With HSE06, we obtain for CuAlS2 (space group Pna21) a unit cell volume (Z = 4) of 299.7 Å³. Calculations on Al5AsGaP5 (space group P1) with r2SCAN yield a cell volume V of 250.5 Å³ and a number of formula units Z of 1. With r2SCAN+rVV10, we obtain for KNbO2 (space group P6_3/mmc) a conventional cell volume (8 atoms) of 100.0 Å³. With PBEsol, we obtain for AlCo2Sn (space group Cmcm) a volume of the unit cell of 209.5 Å³, a number of atoms in the cell of 16 and a volume per atom of 13.10 Å³. With PBE, we obtain for ordered Cs0.75Rb0.25Br (space group Pm-3m) a unit cell volume (8 atoms) of 391.2 Å³. With r2SCAN+rVV10, we obtain for Be2C2Ti (space group P-3m1) a unit-cell volume (5 atoms) of 40.55 Å³. With PBEsol, we obtain for As4BeGe2Mg (space group I-4) a unit cell volume (Z = 2) of 352.4 Å³. Calculations on B4O3N2 (space group P31m) with r2SCAN yield a unit cell volume of 269.7 Å³, a number of atoms in the cell of 27 and a volume per atom of 9.990 Å³. With r2SCAN, we obtain for CaFeN (space group P42/mmc) a unit cell volume of 93.54 Å³, a number of atoms in the cell of 6 and a volume per atom of 15.59 Å³. Calculations on InNaS2 (space group P-4m2) with HSE06 yield a volume of the unit cell (4 atoms) of 106.8 Å³. With r2SCAN, we obtain for Ag3CoF6 (space group R-3m) a cell volume V (hexagonal axes, Z = 9) of 1231 Å³. With LDA, we obtain for β-Sn (space group I41/amd) a volume of the conventional unit cell (4 atoms) of 104.2 Å³. With HSE06, we obtain for C5Nb4Ti (space group R-3m) a unit cell volume (hexagonal axes) of 325.0 Å³ and a number of formula units Z of 3. With MACE-MPA-0 (machine-learned potential), we obtain for ClCs2I (space group R-3m) a conventional cell volume (hexagonal axes) of 613.5 Å³ and a number of formula units Z of 3. Calculations on BrCs4H3 (space group Pmmm) with LDA yield a unit cell volume (8 atoms) of 269.7 Å³. Calculations on As2CaCuFe (space group P3m1) with r2SCAN yield a unit cell volume of 97.45 Å³ and a number of formula units Z of 1. With PET-MAD-S 1.6 (machine-learned potential), we obtain for GeSi2 (space group P3m1) a unit-cell volume of 251.6 Å³, a number of atoms in the cell of 12 and a volume per atom of 20.97 Å³. With r2SCAN, we obtain for AlCo3Sc2 (space group P6_3/mmc) a unit-cell volume (12 atoms) of 175.4 Å³. With PBE, we obtain for HfMnO3 (space group R-3) a cell volume V (hexagonal axes) of 371.1 Å³ and a number of atoms in the cell of 30. Calculations on Ba3Pt (space group Pnma) with r2SCAN yield a volume of the conventional unit cell (16 atoms) of 724.0 Å³. Calculations on CdKS4SnTl (space group I222) with PET-OMat-S (machine-learned potential) yield a unit cell volume of 433.0 Å³, a number of atoms in the cell of 16 and a volume per atom of 27.07 Å³. With HSEsol, we obtain for wurtzite FLi a unit cell volume of 38.84 Å³, a number of atoms in the cell of 4 and a volume per atom of 9.710 Å³. Calculations on Ag3LaZn2 (space group P6/mmm) with HSEsol yield a conventional cell volume (6 atoms) of 117.9 Å³ and a volume per atom of 19.65 Å³. Calculations on N11Ta6Ti8 (space group R-3m) with r2SCAN yield a unit cell volume (hexagonal axes) of 816.0 Å³ and a number of formula units Z of 3.